First-principles data

| Compound | Space group | Functional | Remark | Result |
|---|---|---|---|---|
| Co4Ni3Cu | Pmmm | DFT-PBE | - | volume of the conventional unit cell 88.36 Å³; number of formula units Z 1 |
| Hg2GeSiP4 | I-4 | MACE-MPA-0+D3(BJ) (machine-learned potential) | - | volume of the conventional unit cell (16 atoms) 344.3 Å³; volume per atom 21.52 Å³ |
| MgSnN2 | R3m | SevenNet-l3i5 (machine-learned potential) | - | volume of the conventional unit cell (hexagonal axes, Z = 3) 174.2 Å³ |
| RhSi3Y | Cmmm, #65 | DFT-r2SCAN | - | volume of the conventional unit cell (20 atoms) 353.4 Å³ |
| NbPS6 | I41/acd, #142 | r2SCAN+rVV10 | - | volume of the conventional unit cell 3357 Å³; number of formula units Z 16; volume per atom 26.23 Å³ |
| Mg3ZnAl | C2/m | PET-OMat-S (machine-learned potential) | - | volume of the conventional unit cell (Z = 4) 406.5 Å³ |
| rock-salt AsEr | - | DFT-PBEsol | not the ground state | volume of the conventional unit cell (Z = 4) 187.0 Å³ |
| InO3Sc | P2/m, #10 | DFT-PBEsol | - | volume of the conventional unit cell (10 atoms) 198.4 Å³; volume per atom 19.84 Å³ |
| F12MoRb2V3 | R-3m, #166 | r2SCAN+U | - | volume of the conventional unit cell (hexagonal axes, Z = 3) 879.1 Å³; volume per atom 16.28 Å³ |
| CuGaV2 | P21/m, #11 | DFT-PBEsol | - | volume of the conventional unit cell (8 atoms) 103.7 Å³ |
| Ga2RhRu | P4/mmm, #123 | DFT-PBEsol | - | volume of the conventional unit cell (4 atoms) 53.36 Å³ |
| BiInSr | P63/mmc, #194 | PET-OMAD-S (machine-learned potential) | - | volume of the conventional unit cell (6 atoms) 191.7 Å³; volume per atom 31.95 Å³ |
| Co6FeIn3 | P21/m, #11 | DFT-r2SCAN | - | volume of the conventional unit cell (Z = 2) 273.0 Å³ |
| Ca2GeSi3Zn4 | P-4m2, #115 | DFT-r2SCAN | - | volume of the conventional unit cell 182.5 Å³; number of atoms in the cell 10; volume per atom 18.25 Å³ |
| KSr7Ti5V3N16 | P4mm | DFT-r2SCAN | - | volume of the conventional unit cell 455.7 Å³; number of formula units Z 1; volume per atom 14.24 Å³ |
| Sc4NiAg3 | P4/mmm | DFT-r2SCAN | - | volume of the conventional unit cell 150.3 Å³; number of atoms in the cell 8 |
| ordered Sc0.5Ga0.5N | P3m1, #156 | PET-OMAD-S (machine-learned potential) | - | volume of the conventional unit cell 123.4 Å³; number of atoms in the cell 12 |
| B4CoNi3Ta3W | Pm, #6 | DFT-r2SCAN | - | volume of the conventional unit cell 127.7 Å³; number of formula units Z 1 |
| CrRh6Ru2 | C2/m, #12 | MACE-MPA-0 (machine-learned potential) | - | volume of the conventional unit cell (Z = 2) 249.5 Å³ |
| As4HfZr2 | I-42d, #122 | r2SCAN+SOC | - | volume of the conventional unit cell 540.3 Å³; number of formula units Z 4 |
| Br5LaRa | C2/c, #15 | r2SCAN+rVV10 | - | volume of the conventional unit cell (28 atoms) 913.1 Å³ |
| CeNi4Pb | Cmmm, #65 | DFT-PBE | - | volume of the conventional unit cell 195.5 Å³; number of atoms in the cell 12 |
| LaO6SrTi2 | P4/mmm, #123 | SevenNet-0 (machine-learned potential) | - | volume of the conventional unit cell 123.7 Å³; number of atoms in the cell 10; volume per atom 12.37 Å³ |
| BaLu2NiO5 | Immm, #71 | DFT-PBEsol | doubtful | volume of the conventional unit cell 230.9 Å³; number of atoms in the cell 18 |